First-principles data

Crystal & Symmetry & Method & Remark & Magnetic moment [μB/formula unit] \\
\hline
Pt4NiAlCo4 & #65 & PBEsol & another spin order may be lower & 8.48 \\
Hf9Ta7N24 & #5 & r²SCAN & - & 0.00 \\
NbO2 & #14 & r²SCAN & - & 0.00 \\
Sc3Al(BO3)4 & #155 & r²SCAN & - & 0.00 \\
Li3Sc3Ni2Sn3 & #156 & r²SCAN & - & 0.00 \\
Tl4InTe3 & #1 & PBEsol & - & 0.00 \\
Cs2Zn8O9 & R-3m & r2SCAN+rVV10 & - & 0.00 \\
MoNiAs & #62 & PBE & - & 0.00 \\